At the rev-vdW-DF2 level, Hf2SeBr5 in Amm2 shows a volumetric mass density of 5.72 g cm⁻³, an E_hull (compound itself excluded from the hull) of 51 meV per atom and a total density of states (TDOS) at EF of 0.13 per eV per atom.
At the r2SCAN+rVV10 level, MgV4O6 in C2/m shows a volumetric mass density of 4.94 g cm⁻³, an atomization energy per atom of 6.13 eV per atom and a total density of states (TDOS) at EF of 0.27 per eV per atom.
According to r2SCAN meta-GGA, Ti3RhH4 in P4/mmm has a volumetric mass density of 5.79 g cm⁻³, an E_hull (compound itself excluded from the hull) of 25 meV per atom, an atomization energy per atom of 4.19 eV per atom and a total density of states (TDOS) at EF of 0.53 per eV per atom.
According to r2SCAN+U+rVV10, MnTcI6 in P-62m has a volumetric mass density of 5.22 g cm⁻³ and an E_hull (compound itself excluded from the hull) of 38 meV per atom.
At the r2SCAN+rVV10 level, KH4ClF4 in R3 shows a volumetric mass density of 1.73 g cm⁻³ and an atomization energy per atom of 3.28 eV per atom.
According to r2SCAN+rVV10, MoTcBr7 in Cm has a volumetric mass density of 4.57 g cm⁻³, an E_hull (compound itself excluded from the hull) of 49 meV per atom and an atomization energy per atom of 3.17 eV per atom.
At the r2SCAN meta-GGA level, NaMnGe in P4/nmm shows a volumetric mass density of 3.82 g cm⁻³, an atomization energy per atom of 2.91 eV per atom and a total density of states (TDOS) at EF of 0.414 per eV per atom.
According to r2SCAN meta-GGA, ReIr2Ge5As2 in I4mm has a volumetric mass density of 10.82 g cm⁻³, an E_hull (compound itself excluded from the hull) of 107 meV per atom, an atomization energy per atom of 4.84 eV per atom and a total density of states (TDOS) at EF of 0.03 per eV per atom.
According to r2SCAN+rVV10, Mg3MnTe4 in P-4m2 has a volumetric mass density of 4.04 g cm⁻³, an E_hull (compound itself excluded from the hull) of 3 meV per atom and an atomization energy per atom of 3.27 eV per atom.
At the r2SCAN meta-GGA level, CeYNp2O6 in Pm shows a volumetric mass density of 8.83 g cm⁻³, an E_hull (compound itself excluded from the hull) of 46 meV per atom and an atomization energy per atom of 6.92 eV per atom.
According to r2SCAN+rVV10, K2Ge3O7 in C2/c has a volumetric mass density of 3.66 g cm⁻³, an E_hull (compound itself excluded from the hull) of 41 meV per atom and an atomization energy per atom of 4.77 eV per atom.
When YCuSe2 (trigonal, P-3) is measured, the density is 5.57 g/cm³ (X-ray). At the r2SCAN+rVV10 level, YCuSe2 in P21/c shows a volumetric mass density of 6.19 g cm⁻³, an E_hull (compound itself excluded from the hull) of -5 meV per atom and an atomization energy per atom of 4.90 eV per atom.
At the r2SCAN meta-GGA level, ScAl3C3 in P63/mmc shows a volumetric mass density of 3.32 g cm⁻³ and an E_hull (compound itself excluded from the hull) of -83 meV per atom.
According to r2SCAN+rVV10, BOF in Pmc21 has a volumetric mass density of 2.48 g cm⁻³, an E_hull (compound itself excluded from the hull) of 36 meV per atom and an atomization energy per atom of 6.08 eV per atom.
According to r2SCAN meta-GGA, NaRe2O6 in P4/mmm has a volumetric mass density of 7.48 g cm⁻³, an E_hull (compound itself excluded from the hull) of 27 meV per atom, an atomization energy per atom of 5.53 eV per atom and a total density of states (TDOS) at EF of 0.23 per eV per atom.
At the r2SCAN meta-GGA level, LiTlGeCl4 in Cc shows a volumetric mass density of 3.76 g cm⁻³ and an atomization energy per atom of 3.12 eV per atom.
According to r2SCAN+rVV10, K2CuTaSe4 in Fddd has a volumetric mass density of 4.66 g cm⁻³, an E_hull (compound itself excluded from the hull) of -9 meV per atom and an atomization energy per atom of 4.23 eV per atom.
At the r2SCAN+rVV10 level, CaHf2S4 in P2/m shows a volumetric mass density of 5.89 g cm⁻³, an atomization energy per atom of 5.93 eV per atom and a total density of states (TDOS) at EF of 0.314 per eV per atom.
At the DFT (PBE) level, Ba2MgSb2 in Ibam shows a volumetric mass density of 4.71 g cm⁻³, an E_hull (compound itself excluded from the hull) of -37 meV per atom and an atomization energy per atom of 3.10 eV per atom.
Measurements on SnS (Pnma) find a density of 5.2 g/cm³ (herzenbergite, from X-ray cell). At the vdW-DF-cx level, SnS in Pnma shows a volumetric mass density of 5.33 g cm⁻³ and an E_hull (compound itself excluded from the hull) of 5 meV per atom.
According to r2SCAN meta-GGA, LiRh2Si2 in P4/mbm has a volumetric mass density of 6.68 g cm⁻³, an E_hull (compound itself excluded from the hull) of 2 meV per atom, an atomization energy per atom of 5.14 eV per atom and a total density of states (TDOS) at EF of 0.21 per eV per atom.
According to r2SCAN+rVV10, RbSbBr6 in R-3 has a volumetric mass density of 4.38 g cm⁻³, an E_hull (compound itself excluded from the hull) of 18 meV per atom and an atomization energy per atom of 2.45 eV per atom.
At the r2SCAN meta-GGA level, NaPtGe in P213 shows a volumetric mass density of 6.91 g cm⁻³, an atomization energy per atom of 3.95 eV per atom and a total density of states (TDOS) at EF of 0.45 per eV per atom.
At the r2SCAN+rVV10 level, LiFeScS3 in R3c shows a volumetric mass density of 3.39 g cm⁻³, an E_hull (compound itself excluded from the hull) of 71 meV per atom and an atomization energy per atom of 4.80 eV per atom.